DFT results

## Ca4AlGa3As4O4 [Cm, monoclinic]
LDA results
remark: doubtful: it includes the strain energy of another functional's geometry
ΔE_mix vs. P63mc CaAlAsO and P63mc CaGaAsO: 0.757 meV/atom